DFT results

Compound, Symmetry, Method, Result
tetragonal SrCu2Si2, I4/mmm, DFT (PBEsol), "phonon contribution to the resistivity at room temperature along the best-conducting axis 7.38 micro-ohm cm; resistivity anisotropy ρ_max/ρ_min 1.54; square-wire resistivity ρ (w = 8 nm, T = 300 K) 17.4 micro-ohm cm"
tetragonal Zr2CN, P4/mmm, DFT (PBEsol), phonon contribution to the resistivity at room temperature along the best-conducting axis 11.80 micro-ohm cm; resistivity anisotropy ρ_max/ρ_min 1.18; phonon-limited electrical resistivity at 77 K from the Ziman formula 0.87 micro-ohm cm; phonon-limited TCR at room temperature 0.48 % per K; Drude relaxation time at room temperature 10.1 fs; PBEsol plasma energy 6.09 eV
orthorhombic Ba3Al2Sn2, Immm, DFT (PBEsol), phonon contribution to the resistivity at room temperature along the best-conducting axis 44.90 micro-ohm cm; resistivity anisotropy ρ_max/ρ_min 15.25; phonon-limited electrical resistivity at 77 K from the Ziman formula 17.53 micro-ohm cm; phonon-limited TCR at room temperature 0.35 % per K; Drude relaxation time at room temperature 13.0 fs; PBEsol plasma energy 2.06 eV
orthorhombic RhHgCd, Pmmm, DFT (PBEsol), phonon contribution to the resistivity at room temperature along the best-conducting axis 4.26 micro-ohm cm; resistivity anisotropy ρ_max/ρ_min 2.03; phonon-limited electrical resistivity at 77 K from the Ziman formula 1.10 micro-ohm cm; phonon-limited TCR at room temperature 0.35 % per K; Drude relaxation time at room temperature 30.0 fs; PBEsol plasma energy 5.46 eV
orthorhombic Cs2PtHgCd, Immm, r2SCAN meta-GGA, phonon contribution to the resistivity at room temperature along the best-conducting axis 17.24 micro-ohm cm; resistivity anisotropy ρ_max/ρ_min 3.98; phonon-limited resistivity at 77 K from the Ziman formula (r2SCAN) 5.48 micro-ohm cm; temperature coefficient of the phonon-limited resistivity at room temperature in r2SCAN 0.34 % per K; Drude mean free time of electrons at room temperature from the r2SCAN functional 12.2 fs; ħω_p (r²SCAN) 4.17 eV
tetragonal TaNbS, P4/nmm, r2SCAN meta-GGA, phonon contribution to the resistivity at room temperature along the best-conducting axis 61.03 micro-ohm cm; resistivity anisotropy ρ_max/ρ_min 2.66; phonon-limited resistivity at 77 K from the Ziman formula (r2SCAN) 11.36 micro-ohm cm; temperature coefficient of the phonon-limited resistivity at room temperature in r2SCAN 0.37 % per K; Drude mean free time of electrons at room temperature from the r2SCAN functional 5.7 fs; ħω_p (r²SCAN) 3.33 eV
ThCo2B2, I4/mmm, DFT (PBEsol), phonon contribution to the resistivity at room temperature along the best-conducting axis 6.09 micro-ohm cm; resistivity anisotropy ρ_max/ρ_min 3.20; phonon-limited electrical resistivity at 77 K from the Ziman formula 1.56 micro-ohm cm; phonon-limited TCR at room temperature 0.403 % per K; Drude relaxation time at room temperature 23.5 fs; PBEsol plasma energy 4.30 eV
hexagonal Hf2InB2, P63/mmc, DFT (PBEsol), phonon contribution to the resistivity at room temperature along the best-conducting axis 11.57 micro-ohm cm; resistivity anisotropy ρ_max/ρ_min 4.21; phonon-limited electrical resistivity at 77 K from the Ziman formula 2.36 micro-ohm cm; phonon-limited TCR at room temperature 0.379 % per K; Drude relaxation time at room temperature 19.6 fs; PBEsol plasma energy 4.01 eV
orthorhombic HfTiN, Cmmm, DFT (PBEsol), phonon contribution to the resistivity at room temperature along the best-conducting axis 14.95 micro-ohm cm; resistivity anisotropy ρ_max/ρ_min 3.01; phonon-limited electrical resistivity at 77 K from the Ziman formula 2.67 micro-ohm cm; phonon-limited TCR at room temperature 0.42 % per K; Drude relaxation time at room temperature 12.8 fs; PBEsol plasma energy 3.78 eV
cubic Pd2CuBe, Fm-3m, DFT (PBEsol), phonon contribution to the resistivity at room temperature along the best-conducting axis 3.85 micro-ohm cm; resistivity anisotropy ρ_max/ρ_min 1.00; phonon-limited electrical resistivity at 77 K from the Ziman formula 0.48 micro-ohm cm; phonon-limited TCR at room temperature 0.39 % per K; Drude relaxation time at room temperature 36.3 fs; PBEsol plasma energy 5.91 eV
hexagonal Hf2S, P63/mmc, DFT (PBEsol), phonon contribution to the resistivity at room temperature along the best-conducting axis 38.74 micro-ohm cm; resistivity anisotropy ρ_max/ρ_min 1.14; phonon-limited electrical resistivity at 77 K from the Ziman formula 7.11 micro-ohm cm; phonon-limited TCR at room temperature 0.36 % per K; Drude relaxation time at room temperature 11.9 fs; PBEsol plasma energy 3.12 eV
rhombohedral Ca3Mg2, R-3m, DFT (PBEsol), "phonon contribution to the resistivity at room temperature along the best-conducting axis 18.77 micro-ohm cm; resistivity anisotropy ρ_max/ρ_min 1.30; square-wire resistivity ρ (w = 8 nm, T = 300 K) 32.6 micro-ohm cm"
orthorhombic Ca2PdPt2, Immm, DFT (PBEsol), phonon contribution to the resistivity at room temperature along the best-conducting axis 14.07 micro-ohm cm; resistivity anisotropy ρ_max/ρ_min 1.62; phonon-limited electrical resistivity at 77 K from the Ziman formula 3.20 micro-ohm cm; phonon-limited TCR at room temperature 0.35 % per K; Drude relaxation time at room temperature 22.5 fs; PBEsol plasma energy 3.62 eV
tetragonal LiBaAuSbAs, P4/nmm, r2SCAN meta-GGA, phonon contribution to the resistivity at room temperature along the best-conducting axis 29.27 micro-ohm cm; resistivity anisotropy ρ_max/ρ_min 28.19; phonon-limited resistivity at 77 K from the Ziman formula (r2SCAN) 9.55 micro-ohm cm; temperature coefficient of the phonon-limited resistivity at room temperature in r2SCAN 0.34 % per K; Drude mean free time of electrons at room temperature from the r2SCAN functional 7.1 fs; ħω_p (r²SCAN) 4.00 eV
trigonal ThAuGe, P3m1, r2SCAN meta-GGA, phonon contribution to the resistivity at room temperature along the best-conducting axis 65.30 micro-ohm cm; resistivity anisotropy ρ_max/ρ_min 1.51; phonon-limited resistivity at 77 K from the Ziman formula (r2SCAN) 18.83 micro-ohm cm; temperature coefficient of the phonon-limited resistivity at room temperature in r2SCAN 0.34 % per K; Drude mean free time of electrons at room temperature from the r2SCAN functional 5.0 fs; ħω_p (r²SCAN) 3.40 eV
tetragonal TiGaAl2, I4/mmm, DFT (PBEsol), phonon contribution to the resistivity at room temperature along the best-conducting axis 9.73 micro-ohm cm; resistivity anisotropy ρ_max/ρ_min 1.15; phonon-limited electrical resistivity at 77 K from the Ziman formula 0.95 micro-ohm cm; phonon-limited TCR at room temperature 0.40 % per K; Drude relaxation time at room temperature 24.5 fs; PBEsol plasma energy 4.43 eV